First-principles data

crystal & space group & system & functional & result \\
\hline
aluminum nitride & - & shear strain of +1.12% between the [0001] and [11-20] directions & optB88-vdW & energy relative to the unstrained cell 0.483 meV/atom; shear stress 1.313 GPa \\
monoclinic Cd2Sn2PSb3 & C2, no. 5 & +2.4% biaxial strain parallel to (001), zero out-of-plane strain & r2SCAN meta-GGA & energy relative to the unstrained cell 11.23 meV/atom; mean in-plane stress, positive in tension 2.312 GPa \\